crystal  symmetry  theory  unit cell volume (Z = 1) [Å³]
Al4Au3MgBa2  P-4m2  r2SCAN  234.0
Nb4MoSi3C8  P3m1  r2SCAN  201.5